r²SCAN+rVV10 run on Rb2InPuCl6 (space group P2_1/c) finished: magnetic moment per atom = 0.5 μB per atom